1. Sr6Co(CN2)2N3 (P21212, no. 18): r2SCAN volume per atom 17.4 Å^3/atom
2. Ba6AgAu3 (P21/m, no. 11): r2SCAN plasma energy 1.71 eV, square root of the mean-square Fermi velocity 2.75 ×10⁵ m/s, ρ0 × λ 49.8 ×10⁻¹⁶ Ω m², smallest principal plasma frequency 1.43 eV, maximum Drude plasma frequency 1.96 eV, figure of merit ρλ along the optimal transport axis 40.6 ×10⁻¹⁶ Ω m²
3. Ba3As2 (I-42d): r²SCAN+rVV10 hull distance 0.0 meV/atom, crystal binding energy relative to isolated atoms 3.91 eV/atom, ρ_calc 5.03 g/cm³ [measured: Ba3As2 (phase not stated): density = 4.1 g/cm³ (288 K)]
4. InSn2S4 (Cmmm, no. 65): r2SCAN σ_abs/V for a small spherical nanoparticle in water at λ = 400–700 nm 11 μm²/μm³, σ_abs/V for a small spherical nanoparticle in water at λ = 700–1350 nm 9.6 μm²/μm³